Calculated properties

- Ge₃C [No. 160], -2.25% uniaxial strain along [11-20]: rMS-RPBEl density of states within about 0.2 eV of the Fermi energy 0.136 states/eV per atom